Calculated properties

CdZn3S4 [P-43m], S on Cd's site by r2SCAN with HSE06 band edges -> emission bandwidth at 300 K for hole capture by a center of charge -1 0.59 eV
Zr3TiO8 [I-42m, No. 121], manganese incorporated on the zirconium sublattice (MnZr), 4d position, fractional coordinates 0, 0.5, 0.25 by r2SCAN with HSE06 band edges -> emission FWHM at 300 K for electron capture in charge state 0 0.70 eV
Ag2W2O7 [P-1], Cl on O's site, site 2i at 0.17 0.51 0.7 by r2SCAN with HSE06 band edges -> emission bandwidth at 300 K for hole capture by a center of charge 0 0.51 eV
4H-tin disulfide, tin-on-sulfur antisite (SnS), 2a (0, 0, 0.12) by r2SCAN+rVV10 with HSE06 band edges (remark: further charges may be stable) -> emission bandwidth at 300 K for hole capture by a center of charge +2 0.39 eV
YAG (YAG) [Ia-3d, No. 230], hafnium incorporated on the yttrium sublattice (HfY) by DD-RSH-CAM (remark: further charges may be stable) -> emission bandwidth at 300 K for hole capture by a center of charge 0 0.71 eV
wolframite-type gallium tantalate, hydrogen interstitial (H_i) by DD-RSH-CAM (remark: further charges may be stable) -> emission bandwidth at 300 K for hole capture by a center of charge 0 0.76 eV
BaW2TeO9 [P2_1, No. 4], fluorine incorporated on the oxygen sublattice (FO), 2a (0.01, 0.14, 0.7) by r2SCAN with HSE06 band edges -> emission bandwidth at 300 K for hole capture by a center of charge 0 0.68 eV
ZnIn2Se2S2 [P1], N on Se's site, site 1a at 0.13 0.64 0.73 by r2SCAN+rVV10 with HSE06 band edges -> emission FWHM at 300 K for electron capture in charge state 0 0.40 eV
tetragonal barium yttrium tantalate, tantalum-on-yttrium antisite (TaY) by r2SCAN with HSE06 band edges -> emission bandwidth at 300 K for hole capture by a center of charge +1 0.72 eV
LiAlSi2O6 [C2/c], Si vacancy by r2SCAN with HSE06 band edges (remark: further charges may be stable) -> emission FWHM at 300 K for electron capture in charge state -3 0.87 eV
AlSiSe3 [P-31m, No. 162], antimony incorporated on the selenium sublattice (SbSe) by r2SCAN+rVV10 with HSE06 band edges -> emission bandwidth at 300 K for hole capture by a center of charge -1 0.37 eV
wurtzite beryllium selenide, vacancy on the selenium sublattice (VSe) by r2SCAN with HSE06 band edges (remark: further charges may be stable) -> emission FWHM at 300 K for electron capture in charge state +1 0.51 eV